Computed values

In2AlGaN3As (space group P3m1), (2,2) superlattice / DFT-PBEsol / electronic DOS in a window of about ±0.4 eV centered on the Fermi energy 0.085 states/eV per atom
Au3Sn3Bi2Sb (space group P1) / DFT-PBEsol / electronic DOS in a window of about ±0.4 eV centered on the Fermi energy 0.462 states/eV per atom / ΔE_mix vs. R3 AuSnSb and R3 AuSnBi -0.447 meV/atom
Ta2Nb2Mn (space group I4/mmm), neutral Nb vacancy, 25-atom cell / DFT-HSE06 / electronic DOS in a window of about ±0.4 eV centered on the Fermi energy 0.674 states/eV per atom
Hf3Fe2Ni (space group P4/mmm), neutral hafnium vacancy (next to 8 Fe), 24 atoms per supercell / DFT-HSE06 / electronic DOS in a window of about ±0.4 eV centered on the Fermi energy 0.458 states/eV per atom
W2Mo2Si6GeC9 (space group R3m), intermediate pair / DFT-r2SCAN / electronic DOS in a window of about ±0.4 eV centered on the Fermi energy 0.320 states/eV per atom
Ti5Pt3 (space group Cmmm), Pd substituting for Pt (next to 4 Pt and 8 Ti), 1 in 12 / DFT-PBEsol / electronic DOS in a window of about ±0.4 eV centered on the Fermi energy 1.280 states/eV per atom
Nb5Ge3 (space group P63/mcm) / HISS / electronic DOS in a window of about ±0.4 eV centered on the Fermi energy 0.467 states/eV per atom
Ni8Sb2P (space group C2/m), on the lattice of Ni8As2P / DFT-HSE06 / electronic DOS in a window of about ±0.4 eV centered on the Fermi energy 0.310 states/eV per atom
MnPd4Cu3 (space group P4/mmm) / mBEEF / electronic DOS in a window of about ±0.4 eV centered on the Fermi energy 0.395 states/eV per atom / spin polarization around the Fermi energy 1.21 % / highest spin magnetic moment among all atomic sites 4.182 μB
Ta4ReTe10 (space group Cm), +2% equibiaxial strain in (001) / HISS / electronic DOS in a window of about ±0.4 eV centered on the Fermi energy 0.319 states/eV per atom
W3MoSi8 (space group P4/mmm) / r2SCAN+rVV10 / electronic DOS in a window of about ±0.4 eV centered on the Fermi energy 0.101 states/eV per atom
Sr2PdAg3Sb4 (space group P-4m2), neutral Pd vacancy, 40-atom cell / DFT-r2SCAN / electronic DOS in a window of about ±0.4 eV centered on the Fermi energy 0.381 states/eV per atom
ZrTi5Sn2 (space group I4/mmm) / HISS / electronic DOS in a window of about ±0.4 eV centered on the Fermi energy 0.793 states/eV per atom / highest phonon frequency at q = 0 for the cell used in the calculation 269.3 cm-1
GaAl6P3As4 (space group C2/m), magnesium substituting for aluminum (next to 5 As and 1 P), substitution level 1/18 / DFT-PBEsol / electronic DOS in a window of about ±0.4 eV centered on the Fermi energy 0.384 states/eV per atom
Ti4MoCo3 (space group P4/mmm) / MS-B86bl / electronic DOS in a window of about ±0.4 eV centered on the Fermi energy 0.947 states/eV per atom
PtAg3 (space group Pm-3m), indium substituting for silver, substitution level 1/24 / optPBE-vdW / electronic DOS in a window of about ±0.4 eV centered on the Fermi energy 0.262 states/eV per atom